Calculated properties

MnCo7 (P-6m2); SevenNet-l3i5 (machine-learned potential); unit cell volume (8 atoms): 83.20 Å³
fcc Sr; WC; unit cell volume (4 atoms): 189.4 Å³; volume per atom: 47.34 Å³
triclinic Sc$_4$Nb$_4$F$_{27}$ (P$\bar{1}$, No. 2); r2SCAN; cell volume (Z = 1): 490.3 Å³; volume per atom: 14.01 Å³
tetragonal SnCl$_2$F (I4/mmm, No. 139); AM05; cell volume (16 atoms): 484.5 Å³
orthorhombic TiCoCu (Cmcm, No. 63); r2SCAN; volume of the conventional unit cell (12 atoms): 148.3 Å³
SrMg2InGe (I4mm); r2SCAN; conventional cell volume (10 atoms): 255.1 Å³
orthorhombic MoWN$_4$ (Pmm2, No. 25); optB86b-vdW; cell volume: 57.15 Å³; number of atoms in the cell: 6
SrSiS3 (P21/c); r²SCAN+rVV10; unit cell volume: 537.8 Å³; number of atoms in the cell: 20
LaIrNi (P-6m2); PET-OMat-S (machine-learned potential); unit cell volume: 61.94 Å³; number of atoms in the cell: 3
tetragonal Cs$_2$HfBr$_4$ClI (I4mm, No. 107); PBEsol; cell volume V: 648.6 Å³; number of atoms in the cell: 18
orthorhombic Ga$_2$AlNP$_2$ (Imm2, No. 44); PBEsol; conventional cell volume: 199.0 Å³; number of atoms in the cell: 12; volume per atom: 16.58 Å³
orthorhombic Ba$_4$CoO$_5$ (Pmmm, No. 47); r2SCAN; unit cell volume (Z = 2): 378.8 Å³
tetragonal FeRh$_2$Ga$_3$ (P4/mmm, No. 123); HSE06; cell volume: 76.95 Å³; number of atoms in the cell: 6
orthorhombic HgZn$_2$F$_6$ (Pnnm, No. 58); r2SCAN; volume of the conventional unit cell (Z = 2): 235.6 Å³
tetragonal B$_2$PAs (I$\bar{4}$2d, No. 122); HSE06; volume of the conventional unit cell (Z = 4): 200.0 Å³
1T-VSe$_2$; r²SCAN+rVV10; cell volume V: 61.59 Å³; number of formula units Z: 1
trigonal Sn$_3$SeTe$_2$ (P$\bar{3}$m1, No. 164); PBEsol; cell volume V (6 atoms): 176.6 Å³
rhombohedral PbSnZr$_2$O$_6$ (R3m, No. 160); SevenNet-0 (machine-learned potential); cell volume V (hexagonal axes, 30 atoms): 459.1 Å³; volume per atom: 15.30 Å³
LaScCo2GeSi (Imm2); HSE06; unit cell volume: 440.0 Å³; number of formula units Z: 4
TaVCN (P-3m1); LDA; unit cell volume: 78.51 Å³; number of atoms in the cell: 8
monoclinic GeNbS$_4$ (Pm, No. 6); r2SCAN; unit cell volume: 281.5 Å³; number of formula units Z: 2; volume per atom: 23.46 Å³
K2RuClBr5 (I4mm); PBEsol; volume of the conventional unit cell: 513.8 Å³; number of formula units Z: 2; volume per atom: 28.54 Å³
Pb4SeSTe2 (P4/mmm, #123); r2SCAN; unit cell volume: 253.8 Å³; number of formula units Z: 1
InB3Sb2As2 (R3m); LDA; volume of the unit cell (hexagonal axes, Z = 3): 447.4 Å³; volume per atom: 18.64 Å³
orthorhombic SnCd$_2$F$_6$ (Cmmm, No. 65); PET-MAD-S 1.6 (machine-learned potential); unit-cell volume: 504.3 Å³; number of formula units Z: 4; volume per atom: 14.01 Å³
CaZnO2 (P-4m2); SevenNet-l3i5 (machine-learned potential); unit cell volume: 59.63 Å³; number of formula units Z: 1
monoclinic Ag$_2$SbGaTe$_4$ (C2, No. 5); r2SCAN; volume of the unit cell (16 atoms): 543.5 Å³
tetragonal MnCo$_5$Zn$_2$ (I4/mmm, No. 139); PBEsol; unit-cell volume: 177.9 Å³; number of atoms in the cell: 16
hexagonal SrTiO$_3$ (P6$_3$/mmc, No. 194); PBE; volume of the conventional unit cell (30 atoms): 379.2 Å³
monoclinic CoCu$_3$Al$_5$ (P2/m, No. 10); r2SCAN (remark: doubtful); volume of the conventional unit cell (9 atoms): 139.0 Å³; volume per atom: 15.45 Å³
trigonal CsK$_3$Na$_8$ (P3m1, No. 156); r2SCAN; volume of the conventional unit cell: 619.6 Å³; number of formula units Z: 1; volume per atom: 51.63 Å³
trigonal Al$_3$P$_2$As (P3m1, No. 156); r2SCAN; cell volume: 128.1 Å³; number of atoms in the cell: 6